We ran r²SCAN on TiNiCu4Al2 (Pmmm) (under biaxial strain of -1% in the (010) plane) and found that its average volume per atom is 12.6 A^3/atom.
We ran r²SCAN on YScPd4Sn2 (R-3m) and found that its first-neighbor distance r(Sc–Pd) is 2.69 Å, its first-neighbor distance r(Pd–Sn) is 2.79 Å and its first-neighbor distance r(Y–Pd) is 2.96 Å.
When HfCrB2 (Amm2) is calculated with r²SCAN, the real dielectric function ε1(633 nm) is 3.5 and the imaginary part of the dielectric function at 633 nm is 22.
We ran r2SCAN with HSE06 band edges on a Zn vacancy (VZn) in SrZnPF (P4/nmm) (remark: further charges may be stable) and found that its (0/2+) thermodynamic transition level above the valence band edge is 0.01 eV, its (0/2+) thermodynamic transition level below the conduction band edge is 1.70 eV, its (2-/0) thermodynamic transition level above the valence band edge is 0.26 eV and its (2-/0) thermodynamic transition level below the conduction band edge is 1.45 eV.
We ran PET-OMat-S (machine-learned potential) on ordered In0.75Al0.25Sb0.25As0.75 (Cm) and found that its bulk modulus K is 48 GPa.
When Heusler Pd2TiIn is calculated with r²SCAN, the bulk modulus K is 158 GPa.
We ran r2SCAN+rVV10 on Si(110) [Fd-3m] on top of BP(110) [F-43m] and found that its interface separation energy is 2.73 J m⁻², its minimum interfacial distance is 1.99 Å and its interface dipole is -0.475 eV.
When ordered In0.5Al1.5S0.5Te2.5 (Cm) (at 1.5 gigapascals) is calculated with r2SCAN+rVV10 (remark: doubtful), the me* is 0.26 m_e.
We ran r²SCAN on Zr6RhS2 (Pnnm) and found that its average volume per atom is 19.5 A^3/atom.
We ran r²SCAN on Ca3Sc2ZrAs6 (C2/m) and found that its imaginary dielectric function ε2 (interband only) at 0.5 eV is 11, its imaginary dielectric function ε2 (interband only) at 0.75 eV is 20, its imaginary dielectric function ε2 (interband only) at 1 eV is 12, its imaginary dielectric function ε2 (interband only) at 1.25 eV is 8.8, its imaginary dielectric function ε2 (interband only) at 1.5 eV is 13 and its imaginary dielectric function ε2 (interband only) at 2 eV is 10.
When Li2GeSe3 (Imm2) (under biaxial strain of +2% in the (001) plane) is calculated with GGA-PBEsol (remark: without LO-TO splitting), the highest Γ-point phonon frequency is 362 cm⁻¹.
When K3Mo2O7Br (P63/mmc) is calculated with r2SCAN+rVV10, the net spin moment is 0.00 μB/atom.
We ran GGA-PBEsol on ordered Ti0.75Hf0.25Al2 (P3m1) and found that its formation energy is -0.36 eV per atom.
When Y3HfN4 (Cmmm) is calculated with r²SCAN, the average volume per atom is 13.7 A^3/atom.
We ran r²SCAN on Th6RuSn2 (P-62m) and found that its Th 6d orbital occupancy per atom is 2.9, its occupied Th 6d band center relative to the Fermi level is -1.70 eV, its Th 5f orbital occupancy per atom is 0.4, its occupied Th 5f band center relative to the Fermi level is -1.21 eV, its Ru 4d orbital occupancy per atom is 7.2 and its occupied Ru 4d band center relative to the Fermi level is -2.44 eV.
We ran r²SCAN on Mg2Ga2O3 (P21/m) and found that its formation energy is -2.16 eV per atom.
We ran r²SCAN on K3Na2HgF9 (P-3m1) and found that its energy above hull (E_hull) is 40 meV atom⁻¹, its cohesive energy Ec is 3.21 eV per atom, its density ρ is 3.64 g/cm3 and its ΔHf (incl. SOC) is -2.345 eV per atom.
We ran GGA-PBEsol on HgTaO3 (P41212) and found that its net spin moment is 0.00 μB/atom.
We ran r²SCAN on Ba3HfF10 (Cmcm) (temperature: 300 K) and found that its κL along a is 0.90 W m⁻¹ K⁻¹, its lattice contribution to the b-axis thermal conductivity is 0.69 W m⁻¹ K⁻¹ and its lattice thermal conductivity along the c axis is 1.2 W m⁻¹ K⁻¹.
When Cu3NbSe2S2 (Cmm2) is calculated with r2SCAN shifted to the HSE06 gap, the zero-frequency electronic refractive index is 2.63, the electronic dielectric constant is 6.90, the refractive index at 589 nm is 2.87, the optical birefringence (λ → ∞) is 0.058, the refractive-index anisotropy at 589 nm is 0.079 and the photon energy hν at the 1 per micron onset of direct absorption is 2.94 eV.
We ran r²SCAN on Na3Y3US8 (R-3m) and found that its net spin moment is 0.00 μB/atom.
When holmium titanate (Fd-3m) is calculated with r²SCAN, the phonon cutoff frequency is 820 cm⁻¹, the arithmetic mean of the phonon frequencies is 341 cm⁻¹, the Debye temperature θD from the average phonon frequency is 653 K, the width of the widest forbidden frequency range between phonon bands is 92 cm⁻¹, the ZPVE is 63.3 meV atom⁻¹ and the heat capacity per unit mass at constant volume and 298 K is 0.397 J g⁻¹ K⁻¹.
When Rb2CuF5 (P4/mmm) is calculated with r²SCAN, the largest magnetic moment from the spin density integrated over an atomic sphere is 1.15 μ_B.
When Pd(001) deposited on Zr-terminated CaZrO3(010) is calculated with r2SCAN+rVV10 (remark: this method failed a lab check: a work of adhesion's change between two substrates), the work of interfacial separation per unit area is 1.54 J m⁻², the Wad (capped at 2γ_metal) is 1.54 J m⁻² and the contact angle θ is 105 °.
When Ca4Ta6O19 (I23) is calculated with r²SCAN (remark: signs depend on the cell's orientation), the piezo constant e14 is -0.86 C/m2.
We ran GGA-PBEsol on BaSiP2O8 (C2/m) (at 1.5 gigapascals) and found that its lowest Γ-point phonon frequency excluding acoustic modes (imaginary reported as negative) is 87.78 cm⁻¹, its average high-frequency dielectric constant is 2.932 and its direction-averaged n(0) is 1.712.
We ran HSE on O on S's site in Cu2S (P43212) and found that its (2-/0) thermodynamic transition level above the valence band edge is 1.60 eV and its (2-/0) thermodynamic transition level below the conduction band edge is 0.14 eV.
We ran GGA-PBEsol on Cu3AsTe4 (Pmn21) (under biaxial strain of -1.5% in the (001) plane) and found that its near-Fermi-level density of states (DOS, window half-width ≈ 0.4 eV) is 0.432 states/eV per atom, its strain-induced change in total energy is 4.011 meV atom⁻¹ and its average in-plane stress (tensile positive) is -1.581 GPa.
We ran r2SCAN + SOC on n-type carriers in NaLi2AsO4 (Pmn21) and found that its Seebeck coefficient S at T = 300 K and doping concentration 1e+18 cm⁻³ is -411 uV/K, its Seebeck coefficient S at T = 300 K and doping concentration 1e+19 cm⁻³ is -219 uV/K and its Seebeck coefficient S at T = 300 K and doping concentration 1e+20 cm⁻³ is -72 uV/K.
When K7NbAs4 (Pmn21) is calculated with r2SCAN+rVV10, the me* along c is 2.8 m_e, the electron mass parallel to the b-axis is 4.4 m_e and the electron effective mass along a is 5.0 m_e.
When a crystalline Hf3Nb electrode on HfO2, interfacial oxygen 4.5 nm⁻² is calculated with r2SCAN with HSE06 band edges (remark: a learned potential made the glass; doubtful), the hole injection barrier is 4.295 eV.
We ran r2SCAN+rVV10 on I4/mcm Mo2B(101) on I4/mmm Rb2CaH4(001) and found that its minimum interfacial distance is 1.91 Å and its interface dipole is 2.92 eV.